Compound  Space group  Functional  Total magnetic moment per formula unit [μB]
Sn₂AuCs₂  #15  r²SCAN  0.00
K₂₄Cs₅  #217  r²SCAN  0.00